BaSrAuSi3 [Fmmm, No. 69] by r2SCAN → formation energy -0.7 eV atom⁻¹
LiSrRhH6 [F-43m, No. 216] by r2SCAN → H NQR frequency ν_NQR (highest line) 0.057 MHz